Q: What does r2SCAN+rVV10 give for PtAg$_{2}$Br$_{6}$ (C2/m, monoclinic)?
A: The magnetic moment is 0.00 μB/formula unit.